Computed values

A Vac_Pt center in rubidium chloroplatinate (space group #225) was studied in r2SCAN+rVV10 with HSE06 band edges, where its PL band width W(300 K) for hole capture by the -1 state equals 0.53 eV. Within LDA, Y₅LiIn₄ (space group #123) (+2.4% uniaxial strain along [100]) is found to have a calculated E_gap of 0.00 eV. Within r2SCAN, Y2IrZn (space group P21/m) is found to have an incompressibility of 86 GPa. Electrons as charge carriers in Ag₃In(PO₄)₂ (space group #12) was studied in HSE06+SOC, where its thermoelectric power (TEP) at 300 K with doping of 1e+18 per cubic centimetre equals -386 μV K⁻¹, its thermoelectric power (TEP) at 300 K with doping of 1e+19 per cubic centimetre equals -197 μV K⁻¹ and its thermoelectric power (TEP) at 300 K with doping of 1e+20 per cubic centimetre equals -61 μV K⁻¹.